Compound, Space group, Method, Result
orthorhombic GaAl₂Sb₃, Cmcm, PBE, volume of the unit cell (24 atoms) 696.6 Å³
zincblende aluminum monophosphide, F4̄3m, r²SCAN, volume of the unit cell (Z = 4) 164.7 Å³
monoclinic Mn₄PdPtNi₆, C2/m, r²SCAN, volume of the unit cell 298.9 Å³; number of atoms in the cell 24
cubic Ti₂Ni₆B, Fm3̄m, r²SCAN, volume of the unit cell 400.6 Å³; number of formula units Z 4; volume per atom 11.13 Å³
tetragonal TiMnCo₂C, P4/mmm, r²SCAN, volume of the unit cell (Z = 1) 57.20 Å³; volume per atom 11.44 Å³
orthorhombic InAl₃P₂SbAs, Amm2, GFN1-xTB (tight binding), volume of the unit cell 367.6 Å³; number of formula units Z 2
Mg4SSe3, Cm, PBEsol, volume of the unit cell 403.2 Å³; number of formula units Z 2
tetragonal In₅P₄As, I4̄, GFN1-xTB (tight binding), volume of the unit cell 537.1 Å³; number of atoms in the cell 20